compound  space group  functional  states at the Fermi level [per eV per atom]
BaMg4In2  No. 166  r2SCAN  0.40
AgCuZnGeTe4  No. 82  r2SCAN+rVV10  0.039
Ag4Au3Sn2  No. 12  r2SCAN  0.28
HoNiGe  No. 62  r2SCAN  0.54
Y6PdSi2  No. 189  r2SCAN  0.72
NiIrTe4  No. 10  r2SCAN+rVV10  0.33
Y6SnSb5  No. 12  r2SCAN+rVV10  0.27
SrMg2Ge2  No. 139  r2SCAN  0.23
Ba7Pd4Pt  No. 8  r2SCAN  0.51
CrV2Te4  C2/m  r2SCAN  0.38
Sr4CuAg3  No. 25  r2SCAN  0.59
Ag2Al5  No. 166  r2SCAN  0.35